DFT results

## HeSiO2 (R32)
PBE0 results
net moment: 0.00 μB/formula unit

## Sr2Au3Si (Pmm2)
r²SCAN results
total spin moment: 0.00 μB per formula unit